Calculations on B2 calcium telluride (pressure: 1.5 GPa) with WC (remark: doubtful: it includes the strain energy of another functional's geometry) yield an enthalpy relative to the NiAs type structure of 254.9 meV/atom.